{"compound": "Cs3RbPb2Ge2", "space_group": "C2", "method": "r2SCAN+rVV10", "formation enthalpy [eV per atom]": -0.3}
{"compound": "V3GeC", "space_group": "Cmcm", "method": "r²SCAN", "formation enthalpy [eV per atom]": -0.5}
{"compound": "CaPtSi", "space_group": "P213", "method": "r²SCAN", "formation enthalpy [eV per atom]": -1.1}
{"compound": "Ca13In6F43", "space_group": "R3", "method": "r²SCAN", "formation enthalpy [eV per atom]": -3.7}
{"compound": "Ba2GeAs2", "space_group": "P2_1/c", "method": "PET-OMAD-S (machine-learned potential)", "formation enthalpy [eV per atom]": -0.9}
{"compound": "V4MnRu", "space_group": "P4/mmm", "method": "r²SCAN", "formation enthalpy [eV per atom]": -0.3}
{"compound": "ZrTiSe2Te2", "space_group": "P3m1", "method": "vdW-DF2", "formation enthalpy [eV per atom]": -1.0}
{"compound": "hexagonal palladium silicide", "method": "MS2", "formation enthalpy [eV per atom]": -0.7, "measured": "formation enthalpy = -240 kJ/mol (298 K)"}